First-principles data

According to DFT-r2SCAN, GaSbO3 (Cc) has a magnitude of CQ(Sb) of 458 MHz and a highest nuclear quadrupole resonance frequency of antimony of 137 MHz. According to r2SCAN + SOC, alpha-Al4SiC4 has an intrinsic conductivity per unit relaxation time (σ/τ) at T = 900 K of 0.0020 ×10¹⁸ per Ω m s. At the DFT-r2SCAN level, Ba2Rh5Ga4 (Fmmm) shows a magnitude of CQ(Ga) of 36.7 MHz and a highest nuclear quadrupole resonance frequency of gallium of 19.9 MHz. At the r2SCAN+rVV10 level, VBr4F6 (P2_1/c) shows a magnetic moment of 0.1 μ_B/atom. According to r2SCAN + SOC, conduction electrons in rhodium(III) oxide(II) (remark: The undoped crystal's own electrons and holes change the coefficient by 10 μV/K or more up to 10¹⁹ per cm³ at 900 K, and the second set's often at heavier doping and lower temperature too. Those values hang on the gap, and on giving electrons and holes the same relaxation time. r2SCAN usually makes a gap too narrow. HSE06 gives these bands a gap of 2.53 eV) has a thermoelectric power at 600 K and a carrier density of 1e+18 cm⁻³ of -718 μV K⁻¹, a thermoelectric power at 600 K and a carrier density of 1e+19 cm⁻³ of -522 μV K⁻¹, a thermoelectric power at 600 K and a carrier density of 1e+20 cm⁻³ of -326 μV K⁻¹ and a thermoelectric power at 600 K and a carrier density of 1e+21 cm⁻³ of -149 μV K⁻¹. According to DFT-r2SCAN, RuIr8As23(100) surface (Pm) (remark: may be polar) has a γ_surf of 1.2 J/m2. According to r2SCAN+rVV10, Rb2PbBr4 (Pbam) has an elastic constant C44 of 6.4 GPa, an elastic constant C55 of 11.9 GPa and an elastic constant C66 of 8.0 GPa. At the DFT-r2SCAN level, Ca2MgPt3 (R-3m) (remark: metallic, and in good metals electrons carry most of the heat) shows a bulk modulus divided by modulus of rigidity of 2.38, a longitudinal sound velocity of 4.10 km/s, a vt of 2.13 km/s, an average sound velocity of 2.38 km/s, a TD of 265 K and a minimum lattice thermal conductivity κ_min of 0.65 W/(m·K). According to GFN1-xTB (tight binding), AlGa3N4 (Pmm2) has a min. optical phonon freq. at Γ (imag. as negative) of 101.9 cm⁻¹. According to r2SCAN+rVV10, NaAgSn2Cl6 (R3) has a hull distance of 39 meV atom⁻¹, a crystal binding energy relative to isolated atoms of 3.17 eV atom⁻¹, a crystal density of 3.49 g/cc and a ΔEf with SOC of -1.253 eV atom⁻¹. At the optPBE-vdW level, the (100) surface of La2RuZn4 (P4/nmm) (3.5 Å film) (remark: doubtful: it includes the strain energy of another functional's geometry) shows a γ_surf of 1.1 J/m2. According to r2SCAN+U+rVV10, CsNa2TiCl6 (P1) has an electron effective mass m* of 13.00 mₑ. According to r2SCAN+rVV10, Sr2LaIn2Sb4 (C2/m) (remark: metallic, and in good metals electrons carry most of the heat) has a bulk modulus divided by modulus of rigidity of 3.90, a longitudinal sound velocity of 2.80 km/s, a vt of 1.23 km/s, an average sound velocity of 1.38 km/s, a TD of 129 K and a minimum lattice thermal conductivity κ_min of 0.29 W/(m·K). At the r2SCAN+rVV10 with HSE06 band edges level, the Xe(111) (Fm-3m)/YTaO4(010) (P2/c) heterojunction shows a VBM of the film relative to the substrate of 0.47 eV and a CBM of the film relative to the substrate of 1.81 eV. At the DFT-r2SCAN level, Na12Sr2Ca(CN2)9(11-21) surface (P-3m1) shows a γ_surf of 0.7 J/m2. According to r2SCAN+rVV10, Re(0001) on a Ni2Si(210) (Co2Si structure) substrate has a separation work of 4.53 J/m2, a W_adh (upper limit 2 × metal surface energy) of 4.53 J/m2, a Young–Dupré contact angle of 66 ° and an equilibrium interface separation deq of 1.85 Å. According to r2SCAN with HSE06 band edges, the PtIn2–3C-SiC(110) interface (remark: this method failed its lab check) has an electron injection barrier of 0.92 eV and a hole injection barrier of 1.31 eV. At the DFT-HSE06 level, SmPO4 (P6422) (remark: 4f levels left out) shows a computed Eg^dir of 7.12 eV. At the MS2 level, Rb4HgP2 (R-3m) (remark: doubtful: it includes the strain energy of another functional's geometry) shows a formation energy of -0.4 eV atom⁻¹. At the r2SCAN+U level, BaMnP2O7 (P-1) shows a magnetic moment of 0.0 μ_B/atom. At the r2SCAN+rVV10 level, K(110) on a Ta-terminated TaN(10−12) (tungsten carbide structure) substrate shows a separation work of 1.11 J/m2, a W_adh (upper limit 2 × metal surface energy) of 0.26 J/m2, a Young–Dupré contact angle of 0 ° and an equilibrium interface separation deq of 2.60 Å. At the SevenNet-0 (machine-learned potential) level, LaRuSi2 (Cmcm) shows a volume per atom of 19 Å^3/atom. According to DFT-r2SCAN, ZnBeSe2 (Pmn2_1) (600 K) has an a-axis κph within one 100 nm crystallite of 5.8 W/(m·K), a κL along b in a single 100 nm grain of 3.9 W/(m·K) and a κL along c in a single 100 nm grain of 4.3 W/(m·K). At the r2SCAN+rVV10 level, TaTe2 (tantalum ditelluride) (Pnma) shows a zz component of the Ta electric-field-gradient tensor in its principal axis system of -9.69 ×10²¹ V/m², a ηQ(Ta) of 0.93, a magnitude of CQ(Ta) of 742 MHz and a highest nuclear quadrupole resonance frequency of tantalum of 144 MHz.